DFT results

compound  symmetry  system  functional  result
CaMg4Pd  No. 51  -  r2SCAN  ΔH_f -0.33 eV atom⁻¹
Li2CaGeO4 (lithium calcium germanate)  No. 121  nickel substituting for lithium  DD-RSH-CAM  (3+/+) thermodynamic transition level above the valence band edge 0.53 eV; (3+/+) thermodynamic transition level below the conduction band edge 7.66 eV; (+/0) thermodynamic transition level above the valence band edge 6.22 eV; (+/0) thermodynamic transition level below the conduction band edge 1.97 eV
Hf4N  Cmce  -  PBEsol  V/N 17.9 Å^3/atom
SnGeO4  Cmmm  +1.2% biaxial strain in the (100) plane  vdW-DF-C09  computed E_gap 0.56 eV
Zn2Fe3RhO8  R-3m  at 600 K  r2SCAN+U  wavenumber below which vibrational modes carry 50% of the heat current 65 cm-1; wavenumber below which vibrational modes carry 90% of the heat current 175 cm-1
NiC8H12S4  P-1  -  r2SCAN+rVV10 shifted to the HSE06 gap  long-wavelength refractive index 2.80; electronic contribution to the dielectric constant 7.85; static electronic birefringence 2.039; refractive-index anisotropy at 589 nm 2.237; E_onset (direct absorption, α = 1/μm) 0.64 eV; computed optical absorption onset relative to E_g 0.00 eV
ZrN2O5  P-1  -  HSE06+D3  computed min. direct gap 4.51 eV; calculated density 2.75 g/cm3
Br6Rb2W  No. 12  -  r2SCAN+U+rVV10  m_e*[010] 2.6 m_e; effective electron mass at 3° to the c direction 4.0 m_e; electron mass in a direction 3° away from the perpendicular to the b–c plane 25 m_e
BaNi2Si  -  (100) film, about 10 Å thick, with La for the outermost Ba  PBEsol  electronic density of states near the Fermi level (within about 0.2 eV) 0.781 states/eV per atom
Ba2Mn2O13PSi2Ti  No. 2  -  r2SCAN+U  hole effective mass at 2 degrees from the crystallographic a direction 5.2 m_e; hole effective mass at 2° from the b axis 6.8 m_e
N2SSr4  No. 63  -  r2SCAN  bulk modulus 56 GPa
CH4N2O  No. 113  at 3 GPa  HISS  electron band mass 0.79 m_e